{"compound": "monoclinic calcium tungsten oxide (Ca₂W₃O₈)", "space_group": "Cm", "system": "at 300 K", "method": "r2SCAN+U", "cubic forces at classical thermal displacements percent of harmonic": 13, "four phonon percent of heat carrying phonons scattering": 3, "tunnelling percent of conductivity": 2}
{"compound": "orthorhombic cadmium lead magnesium oxide (CdPbMg₂O₄)", "space_group": "Pmm2", "method": "HSE06+BSE", "binding energy of the lowest direct exciton [eV]": 0.438}
{"compound": "trigonal SrPtSO₆", "space_group": "P312", "method": "DFT (r2SCAN)", "density [g/cm³]": 6.103, "mean distance to the nearest neighbour [Å]": 1.807, "lattice constant a [Å]": 4.930, "lattice constant c [Å]": 5.309, "mean distance from the S site to its 6 nearest neighbours [Å]": 1.681}
{"compound": "orthorhombic Ni-Ru-Zn compound Ni₄RuZn₅", "space_group": "Pmmm", "method": "DFT (r2SCAN)", "elastic constant (C44) [GPa]": 128, "elastic constant (C55) [GPa]": 95.3, "elastic constant (C66) [GPa]": 121}
{"compound": "tetragonal lanthanum nickel platinum antimonide (LaNiPtSb₂)", "space_group": "P4/nmm", "method": "DFT (r2SCAN)", "volume [Å³/atom]": 21.4}
{"compound": "m-zirconium dioxide", "system": "Ca_Zr–Ca_Zr complex", "method": "DFT (r2SCAN)", "binding energy (positive if they attract) (Ca_Zr(-2) + Ca_Zr(-2) → Ca_Zr–Ca_Zr(-4)) [eV]": -0.64}
{"compound": "monoclinic MgSc₈(SH)₆Se₂S₈ (0 0 1)", "space_group": "C2", "method": "DFT (r2SCAN)", "surface ionization energy [eV]": 6.38}
{"compound": "Ca3La2Rh2", "space_group": "C2/m", "method": "DFT (r2SCAN)", "unscreened plasma energy of free electrons [eV]": 2.19, "least unscreened plasma energy over polarisations [eV]": 2.00, "lowest plasmon [eV]": 9.38, "plasmonic quality −ε1/ε2 at 633 nm": 0.02, "sunlight absorbed by an opaque piece [%]": 45, "daylight through a 10 nm film [%]": 32}
{"compound": "monoclinic magnesium titanium selenide (MgTi₂Se₄)", "space_group": "C2/m", "method": "DFT (r2SCAN)", "formation energy [eV/atom]": -1.38}
{"compound": "hexagonal Hf-Sn compound Hf₅Sn₄", "space_group": "P6₃/mcm", "system": "Ga_Sn (8-fold site), 1 in 16", "method": "PET-MAD-S 1.6 (machine-learned potential)", "substitution energy [eV]": -0.80}
{"compound": "La2Te4O11", "space_group": "C2/c", "system": "at 600 K", "method": "DFT (r2SCAN)", "median speed (heat carriers along the best direction) [km/s]": 1.7, "median lifetime (heat carriers along the best direction) [ps]": 2.9}
{"compound": "monoclinic cesium neodymium thulium selenide (Cs₃NdTm₂Se₆)", "space_group": "C2/m", "method": "hybrid DFT (HSE06)", "remark": "4f levels left out", "calculated least direct gap [eV]": 3.02}
{"compound": "Ag2PdCl5", "space_group": "Cmcm", "method": "r2SCAN+rVV10", "field gradient Vzz (Ag) [×10²¹ V/m²]": 6.73, "field gradient's asymmetry (Ag)": 0.17}
{"compound": "NbOF3", "space_group": "Cmcm", "method": "r2SCAN and r2SCAN+rVV10", "electronic permittivity": 3.42, "ionic permittivity": 57.9, "refractive index": 1.85, "birefringence": 0.356, "reflectance below the gap": 0.089, "electronic polarisability [Å³ per formula unit]": 6.82}
{"compound": "monoclinic Ti-Mo compound TiMo₅ (4 0 -1)", "space_group": "C2/m", "method": "DFT (r2SCAN)", "surface energy [J/m2]": 3.12}
{"compound": "hexagonal indium aluminum selenide (InAlSe₃)", "space_group": "P6₁", "method": "G0W0 from r2SCAN", "electrons' onset of fast impact ionisation by G0W0 [eV]": 6.54, "calculated band gap by G0W0, as the ionisation rates use it [eV]": 3.03, "holes' onset of fast impact ionisation by G0W0 [eV]": 4.1, "lifetime of electrons 15 eV above the conduction bottom by G0W0 [fs]": 0.60}
{"compound": "monoclinic Ga₈O₅(BO₄)(BO₃)₃", "space_group": "Cm", "method": "DFT (r2SCAN)", "remark": "signs depend on the cell's orientation", "piezoelectric stress coefficient (e11) [C/m²]": 0.15, "piezoelectric stress coefficient (e12) [C/m²]": -0.07, "piezoelectric stress coefficient (e13) [C/m²]": 0.21, "piezoelectric stress coefficient (e15) [C/m²]": -0.14, "piezoelectric stress coefficient (e24) [C/m²]": 0.08, "piezoelectric stress coefficient (e26) [C/m²]": 0.00}
{"compound": "monoclinic strontium iron uranium oxide (Sr₂FeUO₆)", "space_group": "P2₁/c", "method": "r2SCAN+U", "density [g/cm³]": 6.68, "energy above competing phases [meV/atom]": 45}
{"compound": "tetragonal Ba-Sr-Ca-Pt compound Ba₂SrCaPt", "space_group": "P4/mmm", "method": "DFT (r2SCAN)", "colour CIELAB (L*)": 79, "colour CIELAB (a*)": -5, "colour CIELAB (b*)": 30, "colour CIELAB (C*)": 30}
{"compound": "CaMg2Ni2", "space_group": "I4/mmm", "method": "DFT (r2SCAN)", "states at the Fermi level per eV per atom of its element (Ca 3d)": 0.20, "states at the Fermi level per eV per atom of its element (Ni 3d)": 0.49}
{"compound": "rock-salt CaS", "space_group": "Fm-3m", "lab value": "smallest direct gap 5.34 eV (NaCl type, single crystal, 2 K, direct gap at X point)", "method": "GW (G0W0 from r2SCAN)", "calculated least direct gap [eV]": 5.35, "quasiparticle weight at valence top": 0.78, "quasiparticle weight at conduction bottom": 0.82}
{"compound": "rhombohedral La-Y compound LaY₄", "space_group": "R-3m", "method": "hybrid DFT (HSE06)", "remark": "doubtful: it includes the strain energy of another functional's geometry", "formation energy [eV/atom]": 0.05}
{"compound": "orthorhombic La-Pd-Cd compound LaPdCd₂", "space_group": "Cmcm", "method": "DFT (r2SCAN)", "nearest neighbours (Pd–Cd) [Å]": 2.85, "nearest neighbours (La–Pd) [Å]": 2.87}
{"compound": "trigonal hafnia", "space_group": "P3₁21", "method": "WC", "remark": "doubtful", "hole mass (harmonic mean over directions) [m_e]": 1.855}
{"compound": "YGa₂(0001) [P6/mmm] on a ZrO₂(100) [Pca2₁] substrate", "method": "r2SCAN+rVV10", "remark": "this method failed a lab check: work of separation", "work of separation [J/m²]": 2.18}
{"compound": "rhombohedral lithium barium magnesium silicide (Li₂BaMg₂Si₂)", "space_group": "R-3m", "method": "DFT (r2SCAN)", "remark": "metallic, and in good metals electrons carry most of the heat", "bulk over shear modulus": 1.21, "longitudinal sound speed [km/s]": 5.71, "transverse sound speed [km/s]": 3.58, "mean sound speed [km/s]": 3.94, "Debye temperature [K]": 416, "minimum lattice thermal conductivity [W/(m K)]": 0.90}
{"compound": "Sr3Pt7B2", "space_group": "R-3m", "method": "DFT (r2SCAN)", "plasma frequency [eV]": 2.99, "rms Fermi velocity [×10⁵ m/s]": 5.68, "resistivity times mean free path [×10⁻¹⁶ Ω m²]": 33.0, "lowest plasma frequency [eV]": 2.38, "highest plasma frequency [eV]": 3.95, "resistivity times mean free path along best axis [×10⁻¹⁶ Ω m²]": 21.1}
{"compound": "Ca6NbO8", "space_group": "Fm-3m", "system": "(111) surface, ending in half a plane of Ca over O", "method": "DFT (r2SCAN)", "tensile surface stress averaged over directions [N/m]": -0.1}
{"compound": "C10H11CdNO8", "space_group": "P-1", "method": "r2SCAN+rVV10", "elastic constant (C44) [GPa]": 20.7, "elastic constant (C55) [GPa]": 11.0, "elastic constant (C66) [GPa]": 15.4, "elastic constant (C14) [GPa]": 2.8, "elastic constant (C15) [GPa]": 0.0, "elastic constant (C16) [GPa]": -0.5}
{"compound": "tetragonal V-W-Mn compound V₅W₄Mn", "space_group": "P4/mmm", "method": "DFT (r2SCAN)", "states at the Fermi level [per eV per atom]": 0.66}
{"compound": "monoclinic lanthanum zirconate", "space_group": "C2/m", "system": "Hf_La, in the growth that favours it most", "method": "r2SCAN with HSE06 band edges", "formation energy with Fermi level at valence band top (charge +1) [eV]": -3.54, "formation energy with Fermi level at valence band top (charge 0) [eV]": 1.55, "formation energy with Fermi level at valence band top (charge -1) [eV]": 7.18, "formation energy with Fermi level at valence band top (charge -2) [eV]": 12.94, "formation energy with Fermi level at valence band top (charge -3) [eV]": 19.27}
{"compound": "hexagonal Dy-Ag-Pb compound DyAgPb", "space_group": "P6₃mc", "method": "DFT (r2SCAN)", "formation energy [eV/atom]": -0.52}